Calculated properties

Task: estimate the r2SCAN+D3(BJ) result for a substitutional vanadium impurity at the hafnium site (site 2 of 3) in ordered Hf<sub>0.75</sub>Zr<sub>0.25</sub>S<sub>1.75</sub>Se<sub>0.25</sub> (Pm, no. 6) (1 of 6 replaced).
Answer: calculated max. energy gap near E<sub>F</sub> 0.279 eV and calculated HOMO-LUMO gap 0.000 eV

Q: What does r2SCAN meta-GGA give for Rb<sub>7</sub>N<sub>12</sub>Se (R-3, no. 148)?
A: The magnetic polarization J is 0.13 T and the P(E<sub>F</sub>) is 100 %.

Q: What does PBEsol, harmonic, on the crystal relaxed again in that give for orthorhombic perovskite NGO?
A: The highest Γ-point phonon frequency including LO-TO splitting is 668 1/cm.

Task: estimate the r2SCAN+U result for ZnNiPdO4 (P2/m).
Answer: calculated band gap 1.52 eV

Q: What does HSE06 hybrid DFT give for BaBi2O4 (Cmcm)?
A: The heat of formation is -1.48 eV atom⁻¹.

Q: What does r2SCAN meta-GGA give for a substitutional bismuth impurity at the silicon site in tricopper silicide (Cu<sub>3</sub>Si) (C2/m, no. 12) (1 of 8 replaced)?
A: The a is 5.186 Å, the lattice parameter b is 5.166 Å, the c-axis length is 7.706 Å, the average nearest-neighbor distance at the 12-coordinate dopant site is 2.731 Å and the change in average atomic volume is 4.726 %.

Q: What does r2SCAN meta-GGA give for La<sub>4</sub>CeTh<sub>3</sub>N<sub>8</sub> (R-3m, no. 166)?
A: The density of electronic states at ε<sub>F</sub> is 0.40 per eV per atom.

Q: What does r2SCAN meta-GGA give for Al<sub>2</sub>GeO<sub>4</sub> (Ama2, no. 40)?
A: The position of the strongest Raman peak is 137 1/cm, the integrated intensity of the strongest Raman line as a percentage of the total is 31, the scattering efficiency of the strongest Raman line is 71 ×10⁻⁹ per cm per sr, the total Raman scattering efficiency is 230 ×10⁻⁹ per cm per sr and the Tr(ε<sub>∞</sub>)/3 is 3.11.